DFT results

We ran DFT-HSE06 on Ti4S7Te (space group R3m) and found that its elastic constant C33 is 104.9 GPa, its elastic constant C44 is 32.07 GPa, its Poisson's ratio (Hill average) is 0.240, its longitudinal speed of sound in a polycrystal is 4.937 km/s, its transverse speed of sound in a polycrystal is 2.888 km/s and its elastic Debye temperature is 347.6 K.